DFT results

hybrid DFT (HSE06) gives ZnCN₂ [R3̄m] a theoretical E_g^dir of 4.81 eV.